First-principles data

We ran DFT (r2SCAN) on Ti5GaAl4 (space group P4/mmm) and found that its rms Fermi velocity is 0.44 ×10⁶ m/s, its ħω_ln is 23 meV, its Allen–Dynes root-mean-square phonon frequency ω_2 is 26 meV, its λ⟨ω²⟩ is 260 meV², its λ-weighted median phonon energy is 23 meV and its energy of the highest-frequency phonon mode is 42 meV. We ran DFT (r2SCAN) on In8NiY2 (space group P4/mmm) and found that its rms Fermi velocity is 0.73 ×10⁶ m/s, its ħω_ln is 11 meV, its Allen–Dynes root-mean-square phonon frequency ω_2 is 14 meV, its λ⟨ω²⟩ is 68 meV², its λ-weighted median phonon energy is 12 meV and its energy of the highest-frequency phonon mode is 23 meV. When Pt3Sn4 (space group R-3m) is calculated with PBEsol+SOC, the rms Fermi velocity is 0.86 ×10⁶ m/s, the ħω_ln is 8.2 meV, the Allen–Dynes root-mean-square phonon frequency ω_2 is 11 meV, the λ⟨ω²⟩ is 55 meV², the λ-weighted median phonon energy is 7.5 meV and the energy of the highest-frequency phonon mode is 24 meV. We ran PBEsol+SOC on LaMgPt4 (space group F-43m) and found that its rms Fermi velocity is 0.42 ×10⁶ m/s, its ħω_ln is 7.9 meV, its Allen–Dynes root-mean-square phonon frequency ω_2 is 10 meV, its λ⟨ω²⟩ is 56 meV², its λ-weighted median phonon energy is 7.3 meV and its energy of the highest-frequency phonon mode is 29 meV. We ran DFT (r2SCAN) on skutterudite NiSb3 and found that its rms Fermi velocity is 0.49 ×10⁶ m/s, its ħω_ln is 12 meV, its Allen–Dynes root-mean-square phonon frequency ω_2 is 15 meV, its λ⟨ω²⟩ is 91 meV², its λ-weighted median phonon energy is 13 meV and its energy of the highest-frequency phonon mode is 27 meV. We ran DFT (r2SCAN) on C2Nb2V (space group C2/m) and found that its rms Fermi velocity is 0.42 ×10⁶ m/s, its ħω_ln is 30 meV, its Allen–Dynes root-mean-square phonon frequency ω_2 is 42 meV, its λ⟨ω²⟩ is 660 meV², its λ-weighted median phonon energy is 26 meV and its energy of the highest-frequency phonon mode is 89 meV.